Calculated properties

At the SG4 level, CoPtO2 (space group No. 166) shows a mean density of states in a window of roughly ±0.2 eV centred on EF of 0.193 states/eV per atom and a mean Fermi speed of 5.954 10⁵ m/s. At the r2SCAN+rVV10 level, AlAuSe2 (space group No. 84) shows a bulk elastic modulus of 19 GPa.